Simulation summary

## orthorhombic NiS₆Sb₂Sn (space group Pnnm)
r2SCAN+rVV10 results
volume of the conventional unit cell (20 atoms): 429.6 Å³